Task: estimate the PET-MAD-S 1.6+D3(BJ) (machine-learned potential) result for indium scandium nitride (InSc2N3) (Immm, No. 71).
Answer: unit-cell volume (12 atoms) 139.5 Å³ and volume per atom 11.63 Å³

Task: estimate the r²SCAN+rVV10 result for MgSc3In2 (P4/mmm).
Answer: conventional cell volume 133.2 Å³, number of formula units Z 1 and volume per atom 22.20 Å³

Task: estimate the r²SCAN+rVV10 result for indium chromium niobium oxide (InCrNbO7) (P3, No. 143).
Answer: conventional cell volume 267.2 Å³ and number of atoms in the cell 20

Q: What does rev-vdW-DF2 give for 1T-PtSe2?
A: The conventional cell volume (Z = 1) is 61.87 Å³.

Task: estimate the PBE result for NiZrF6 (Fm-3m).
Answer: unit-cell volume 526.7 Å³ and number of atoms in the cell 32

Task: estimate the PET-MAD-S 1.6+D3(BJ) (machine-learned potential) result for Sc2H2ClBr3 (P3m1, No. 156).
Answer: unit cell volume (8 atoms) 148.0 Å³

Q: What does PBE give for Zn4S3O (P-43m, No. 215)?
A: The unit cell volume is 143.6 Å³ and the number of formula units Z is 1.

Q: What does r²SCAN give for KAgN2O6 (P21/c, No. 14)?
A: The unit cell volume is 548.8 Å³ and the number of formula units Z is 4.

Task: estimate the PBEsol result for Sr2ScTaO6 (Amm2).
Answer: conventional cell volume 264.3 Å³ and number of formula units Z 2

Q: What does HSEsol give for La3Rh2In2Ga (Amm2)?
A: The volume of the conventional unit cell (Z = 2) is 386.6 Å³ and the volume per atom is 24.16 Å³.

Q: What does PBE give for Ga2ScN3 (P63mc)?
A: The unit-cell volume (12 atoms) is 152.6 Å³.

Q: What does PBE+U give for SnB2CrO6 (P-1, No. 2)?
A: The unit cell volume (Z = 1) is 104.7 Å³.

Q: What does SevenNet-l3i5 (machine-learned potential) give for Ta4Mo3 intermetallic (C2/m, No. 12)?
A: The cell volume is 239.6 Å³ and the number of formula units Z is 2.

Q: What does BEEF-vdW give for lithium niobate-type ZnGeO3?
A: The volume of the conventional unit cell (hexagonal axes) is 300.8 Å³ and the number of atoms in the cell is 30.

Task: estimate the HSE06 result for Ti6Ga2C (P-62m).
Answer: unit-cell volume (9 atoms) 131.4 Å³

Task: estimate the r²SCAN+SOC result for Ba2MgAu intermetallic (P4/mmm, No. 123).
Answer: unit cell volume (Z = 1) 145.3 Å³

Q: What does BLYP give for lead hafnium oxide (Pb2HfO4) (I4/mmm, No. 139)?
A: The unit-cell volume is 231.0 Å³ and the number of formula units Z is 2.

Task: estimate the MACE-MPA-0 (machine-learned potential) result for Y3Al2GaO9 (P-3m1).
Answer: unit cell volume (15 atoms) 159.2 Å³ and volume per atom 10.61 Å³

Task: estimate the PBE+D3(BJ) result for Sb2SSeTe (R3m, No. 160).
Answer: unit-cell volume (hexagonal axes, Z = 3) 402.3 Å³

Q: What does r²SCAN give for Y3CN (C2/m, No. 12)?
A: The conventional cell volume (20 atoms) is 386.8 Å³.

Q: What does sX-LDA give for CdLuAsS (R3m)?
A: The conventional cell volume (hexagonal axes, Z = 3) is 336.5 Å³.

Q: What does PBEsol give for copper thallium tin phosphide (CuTlSn2P4) (C2, No. 5)?
A: The volume of the conventional unit cell (16 atoms) is 375.3 Å³ and the volume per atom is 23.46 Å³.

Q: What does r²SCAN+rVV10 give for CaCN2 (R-3m, No. 166)?
A: The cell volume V (hexagonal axes) is 171.7 Å³ and the number of formula units Z is 3.

Q: What does r²SCAN+U give for MoSi2O6 (C2/c, No. 15)?
A: The unit cell volume is 442.4 Å³ and the number of formula units Z is 4.

Q: What does r²SCAN give for potassium sodium copper carbide (KNa2CuC4) (R-3m, No. 166)?
A: The unit-cell volume (hexagonal axes) is 484.1 Å³ and the number of atoms in the cell is 24.

Q: What does r²SCAN+SOC give for niobium silicide (Nb2Si) (I4/mcm, No. 140)?
A: The unit cell volume is 195.6 Å³, the number of formula units Z is 4 and the volume per atom is 16.30 Å³.

Q: What does HSE06 give for Ba2Ga3Si (P6/mmm)?
A: The unit cell volume (Z = 2) is 335.9 Å³ and the volume per atom is 28.00 Å³.

Q: What does HSE06 give for Hg2ZnS3 (Cc)?
A: The unit cell volume (24 atoms) is 569.0 Å³.

Q: What does HSE06 give for La24Al7RhO48 (Cm)?
A: The cell volume (160 atoms) is 2490 Å³ and the volume per atom is 15.56 Å³.

Q: What does r²SCAN+D3(BJ) give for Cd2V2O7 (C2/m)?
A: The unit cell volume is 305.9 Å³ and the number of formula units Z is 2.

Task: estimate the LDA result for α-TiNBr (Pmmn, No. 59).
Answer: unit cell volume 103.9 Å³ and number of formula units Z 2

Q: What does PET-MAD-S 1.6 (machine-learned potential) give for PdCu5Zn6 intermetallic (Cmmm, No. 65)?
A: The cell volume V is 306.2 Å³ and the number of atoms in the cell is 24.